cubic BN(100) on top of tetragonal CaZnF4(001) by r2SCAN+rVV10 -> work per unit area to separate the interface into two free surfaces 2.81 J m⁻², shortest distance across the interface 1.46 Å, interface dipole barrier 2.27 eV
monoclinic TaTe2(20-1) on top of cubic RbBr(100) by r2SCAN+rVV10 (remark: this method failed a lab check: work of separation) -> work per unit area to separate the interface into two free surfaces 0.210 J m⁻²
monoclinic CoGe(110) on top of rhombohedral PtCoO2(11-20) by r2SCAN+rVV10 -> work per unit area to separate the interface into two free surfaces 2.71 J m⁻², shortest distance across the interface 1.86 Å, contact potential across the interface 0.02 eV
F-43m CdTe(110) on P-3m1 Pr2O2Se(01-11) by r2SCAN+rVV10 -> work per unit area to separate the interface into two free surfaces 0.37 J m⁻², shortest distance across the interface 2.27 Å, interface dipole barrier 0.84 eV
hexagonal Re(0001) on top of cubic PbF2(111) by r2SCAN+rVV10 (remark: this method failed a lab check: work of separation) -> work per unit area to separate the interface into two free surfaces 0.839 J m⁻²
cubic NbO(100) on top of cubic TaN(100) by r2SCAN+rVV10 -> work per unit area to separate the interface into two free surfaces 4.62 J m⁻², shortest distance across the interface 2.19 Å, contact potential across the interface 0.252 eV
rhombohedral GeTe(11-20) on top of tetragonal MgF2(110) by r2SCAN+rVV10 -> work per unit area to separate the interface into two free surfaces 0.24 J m⁻², shortest distance across the interface 2.72 Å, interface dipole barrier -0.24 eV
I4/mcm W5Si3(100) on P2/c ZnWO4(010) by r2SCAN+rVV10 (remark: this method failed a lab check: work of separation) -> work per unit area to separate the interface into two free surfaces 1.58 J m⁻²
cubic V3Si(110) on top of cubic NiAl(110) by r2SCAN+rVV10 -> work per unit area to separate the interface into two free surfaces 3.85 J m⁻², shortest distance across the interface 2.29 Å, contact potential across the interface -1.02 eV
Nb(110) on top of K-terminated KMgF3(001) by r2SCAN+rVV10 (remark: the interface didn't stay intact; this method failed a lab check: a work of adhesion's change between two substrates) -> reversible work per unit area to separate the interface into two free surfaces 0.28 J m⁻², work of adhesion Wad (at most 2γ_metal) 0.28 J m⁻², contact angle θ 152 deg
P63/mmc AuSn(10-10) on I-42d ZnGeAs2(101) by r2SCAN+rVV10 (remark: this method failed a lab check: work of separation) -> work per unit area to separate the interface into two free surfaces 1.06 J m⁻²
cubic ZnS(110) on top of tetragonal AgAlS2(110) by r2SCAN+rVV10 -> work per unit area to separate the interface into two free surfaces 0.520 J m⁻², shortest distance across the interface 2.28 Å, interface dipole barrier -0.640 eV
cubic Ge(110) on top of tetragonal CuInSe2(110) by r2SCAN+rVV10 -> reversible work per unit area to separate the interface into two free surfaces 1.53 J m⁻², minimum film–substrate interatomic distance 2.34 Å, interface dipole potential step 0.04 eV
monoclinic SrGeO3(10-1) on top of TiO2(110) [P42/mnm] by r2SCAN+rVV10 -> work per unit area to separate the interface into two free surfaces 0.895 J m⁻², shortest distance across the interface 1.87 Å, interface dipole barrier -1.05 eV
cubic NiAl(110) on top of orthorhombic NiSi(001) by r2SCAN+rVV10 -> work per unit area to separate the interface into two free surfaces 3.01 J m⁻², shortest distance across the interface 2.27 Å, contact potential across the interface 0.254 eV
SnSe(100) [Pnma] on top of orthorhombic Cs2P3(001) by r2SCAN+rVV10 -> work per unit area to separate the interface into two free surfaces 0.235 J m⁻², shortest distance across the interface 3.80 Å, interface dipole barrier 2.09 eV